Computed values

Q: What does r²SCAN give for KNaO (space group I4₁22, No. 98)?
A: The ρ_calc is 2.35 g/cm^3, the formation energy with respect to competing phases is 273 meV per atom and the E_coh per atom is 2.58 eV/atom.

Q: What does GGA-PBE give for CsSrLuCl₆ (space group R3, No. 146)?
A: The atomic volume is 36.4 Å³ per atom.